- Rb5PdO2Te (P4/mmm): HSE06 with independent particles, at long wavelengths long-wavelength birefringence in the independent-particle approximation with HSE06 bands 0.103, independent-particle refractive index n(λ → ∞) from the HSE06 band structure 1.89
- FePb$_{2}$C$_{6}$P$_{6}$ (No. 147): HISS computed smallest direct gap 1.958 eV
- Y3Ir3Sn (Cmcm): r2SCAN cell volume per atom 21.6 A^3/atom
- HfNb$_{2}$Te$_{4}$Se$_{2}$ (No. 156): r2SCAN+rVV10 V$_{zz}$(Hf) -19.6 ×10²¹ V/m², Hf-site field-gradient asymmetry parameter 0.00, absolute value of eQV_zz/h at the hafnium nucleus 1594 MHz, position of the highest-frequency peak in the hafnium NQR spectrum 342 MHz
- Sr2SnGeSe4 (P2/m): r2SCAN+rVV10 (remark: has imaginary modes) frequency of the most unstable phonon mode -73 cm⁻¹, maximum phonon wavenumber 200 cm⁻¹, maximum longitudinal phonon frequency at the Gamma point 200 cm⁻¹
- CoNiPt (No. 44): r2SCAN local magnetic moment on Co 2.12 Bohr magnetons, local magnetic moment on Ni 0.82 Bohr magnetons, local magnetic moment on Pt 0.38 Bohr magnetons
- PbMgHg$_{2}$F$_{8}$ (No. 10): r2SCAN shifted to the HSE06 gap energy at which direct absorption first reaches 1 per micrometre 4.58 eV, computed E$_{onset}$ − E$_{g}$ 0.76 eV, energy at which direct absorption first reaches 10 per micrometre 4.70 eV, linear absorption coefficient (direct transitions, 589 nm) 0.00 per μm, ideal solar conversion efficiency of a 0.5 micron thick PV cell without phonon-assisted absorption 0.0 %
- MgCd$_{2}$ZnSe$_{4}$ (No. 82), conduction electrons: r2SCAN + spin-orbit coupling S (900 K, doping 1e+18 cm⁻³) -395 μV K⁻¹, S (900 K, doping 1e+19 cm⁻³) -207 μV K⁻¹, S (900 K, doping 1e+20 cm⁻³) -73 μV K⁻¹